Calculated properties

Crystal & Theory & Remark & log₁₀[D_solute/(cm² s⁻¹)] \\
\hline
Sb dissolved in Ag at 390°C under −1 GPa & PBEsol barriers and modes in the five-frequency model & positive pressure is hydrostatic tension & -14.45 \\
Cd dissolved in Cu at 385°C under −1.5 GPa & PBEsol barriers and modes in the five-frequency model & positive pressure is hydrostatic tension & -17.44 \\
Bi in Ag at 320 °C and +1.5 GPa & PBEsol barriers and modes in the five-frequency model & positive pressure is hydrostatic tension & -13.85 \\